Simulation summary

Compound & Symmetry & Case & Theory & Remark & Result \\
\hline
InNiLa₂O₆ & P2₁/c, #14 & - & r2SCAN+U & - & electron effective mass 1.70 electron masses \\
arsenic dioxide & Pnma, #62 & - & r2SCAN and r2SCAN+rVV10 & - & static dielectric constant 9.6 \\
cesium cadmium bromide & P6₃/mmc, #194 & - & r2SCAN+rVV10 with HSE06 band edges & only lower bounds & p type limit above valence band 0.03 eV; n type limit below conduction band 0.85 eV \\
CaSr₂BaSe₄ & P2/m, #10 & at 300 K & r2SCAN+rVV10 & - & lattice thermal conductivity 4.9 W/(m K); isotopically pure lattice thermal conductivity 5.0 W/(m K); lattice thermal conductivity in 100 nm grains 3.2 W/(m K); lattice thermal diffusivity 3.7 mm²/s; isochoric heat capacity 1.31 MJ/(m³ K); heat capacity weighted anharmonic linewidth percent of frequency 1.2 \\
Sr(111) on KCl(001) (rock salt structure) & - & - & r2SCAN+rVV10 & this method failed a lab check: a work of adhesion's change between two substrates & work of separation 0.20 J/m²; work of adhesion (at most twice the metal's surface energy) 0.20 J/m²; contact angle 123 degrees \\
potassium nickel(IV) periodate & P312, #149 & - & DFT (r2SCAN) & - & electron mass (in the ab plane) 3.6 m_e; electron mass (along c) 29 m_e \\
ZnPt₂Sc & I4/mmm, #139 & - & DFT (r2SCAN) & - & interband ε2 (0.5 eV) 4.5; interband ε2 (0.75 eV) 10; interband ε2 (1 eV) 31; interband ε2 (1.25 eV) 30; interband ε2 (1.5 eV) 28; interband ε2 (2 eV) 20 \\
calcium bismuth tantalate & Cmc2₁, #36 & substitutional nitrogen impurity at the oxygen site, site 8b at 0.09 0.45 0.15, in the growth that favours it most & r2SCAN with HSE06 band edges & - & formation energy with Fermi level at valence band top (charge +2) 0.86 eV; formation energy with Fermi level at valence band top (charge 0) 3.87 eV; formation energy with Fermi level at valence band top (charge -1) 5.23 eV \\